First-principles data

r2SCAN predicts that intermetallic CaYCo4 [F-43m, No. 216] has a unit cell volume (24 atoms) of 371.5 Å³.
PBEsol gives D022 Ni3V a unit cell volume of 86.02 Å³ and a number of formula units Z of 2.
r2SCAN predicts that Al2CuPt2CoTi2 [P-4m2, No. 115] has a unit cell volume of 113.0 Å³, a number of formula units Z of 1 and a volume per atom of 14.12 Å³.
PBEsol gives KLaTi2O6 [P4/mmm] a unit cell volume of 118.1 Å³ and a number of atoms in the cell of 10.
PBE predicts that Al2NP [R3m] has a unit cell volume (hexagonal axes, Z = 3) of 183.4 Å³.
r2SCAN predicts that the cesium barium tantalum oxide CsBa2Ta3O10 [Amm2, No. 38] has a unit cell volume of 471.7 Å³, a number of formula units Z of 2 and a volume per atom of 14.74 Å³.
r2SCAN+rVV10 gives the potassium calcium neptunium bromide KCa2NpBr8 [P2/m, No. 10] a unit cell volume of 414.1 Å³, a number of formula units Z of 1 and a volume per atom of 34.51 Å³.
r2SCAN gives intermetallic Au7Pt [Fm-3m, No. 225] a unit cell volume of 550.3 Å³ and a number of formula units Z of 4.
WC gives the lithium strontium zinc fluoride LiSrZnF6 [P312, No. 149] a unit cell volume (9 atoms) of 121.0 Å³.
r2SCAN gives the calcium iridium phosphide CaIr2P2 [I4/mmm, No. 139] a unit cell volume of 156.4 Å³ and a number of atoms in the cell of 10.
HSE06 gives intermetallic Ba5Mg [Cmmm, No. 65] a unit cell volume of 689.5 Å³ and a number of formula units Z of 2.
SCAN+rVV10 predicts that intermetallic Pt9MgAl2 [P-3m1, No. 164] has a unit cell volume of 170.3 Å³, a number of atoms in the cell of 12 and a volume per atom of 14.19 Å³.
PBE gives the niobium molybdenum nitride NbMo7N8 [P3m1, No. 156] a unit cell volume (Z = 1) of 163.5 Å³.
r2SCAN+U+rVV10 gives MnPoBr6 [C2, No. 5] a unit cell volume of 510.7 Å³ and a number of formula units Z of 2.
r2SCAN predicts that In2S [Fmm2] has a unit cell volume of 316.5 Å³ and a number of atoms in the cell of 12.
r2SCAN gives the thallium manganese titanium sulfide Tl2Mn2TiS6 [C2/m, No. 12] a unit cell volume of 490.4 Å³ and a number of atoms in the cell of 22.
r2SCAN gives RbCu2AgTeSe [Cm] a unit cell volume (12 atoms) of 370.6 Å³.
r2SCAN+U gives Nb4VO12 [P1] a unit cell volume (17 atoms) of 214.7 Å³.
r2SCAN predicts that MgNiGe [Pnma] has a unit cell volume (Z = 4) of 179.2 Å³ and a volume per atom of 14.93 Å³.
LDA gives SnGe3TeSe3 [Pm] a unit cell volume of 192.1 Å³ and a number of formula units Z of 1.
PBEsol gives the indium gallium nitride InGaN2 [P-4m2, No. 115] a unit cell volume of 53.25 Å³ and a number of formula units Z of 1.
r2SCAN gives Mg3Pt2Sn2 [R-3m] a unit cell volume (hexagonal axes, 21 atoms) of 405.1 Å³.
PBEsol predicts that Zr2S [P63/mmc] has a unit cell volume of 118.4 Å³ and a number of atoms in the cell of 6.
r2SCAN gives the strontium zinc antimonide SrZn2Sb2 [P-3m1, No. 164] a unit cell volume of 136.3 Å³, a number of formula units Z of 1 and a volume per atom of 27.26 Å³.
MACE-MPA-0 (machine-learned potential) gives MgCdHgZnS4 [I-4] a unit cell volume of 383.5 Å³, a number of atoms in the cell of 16 and a volume per atom of 23.97 Å³.
r2SCAN gives tetragonal zinc phosphide a unit cell volume of 730.8 Å³, a number of formula units Z of 8 and a volume per atom of 18.27 Å³.
rigid-ion Morse (force field) predicts that stishovite (silica) has a unit cell volume of 50.12 Å³ and a number of atoms in the cell of 6.
r2SCAN predicts that PbTl2I3Cl [Cm, No. 8] has a unit cell volume of 616.8 Å³ and a number of atoms in the cell of 14.
r2SCAN gives the strontium copper sulfide SrCu3S4 [Cmmm, No. 65] a unit cell volume of 351.7 Å³ and a number of formula units Z of 2.
PBEsol gives intermetallic Ru7Rh3 [P-6m2, No. 187] a unit cell volume of 133.8 Å³ and a number of atoms in the cell of 10.
r2SCAN gives CdAs2 [P43212] a unit cell volume of 658.8 Å³, a number of formula units Z of 8 and a volume per atom of 27.45 Å³.
r2SCAN+rVV10 predicts that Ba6RhIn [C2/m] has a unit cell volume (16 atoms) of 823.7 Å³.